N vacancy in C10H14N8O4S2 (P21/c) was studied in DD-RSH-CAM (remark: further charges may be stable), where its (+1/0) level relative to the valence band maximum equals 2.76 eV, its (+1/0) level's depth below the conduction band minimum equals 4.26 eV, its (0/-1) level relative to the valence band maximum equals 3.68 eV and its (0/-1) level's depth below the conduction band minimum equals 3.33 eV.

MnPd4In (C2/m) was studied in r2SCAN, where its average Mn Bader charge equals 0.90 e, its average Pd Bader charge equals -0.40 e and its average In Bader charge equals 0.70 e.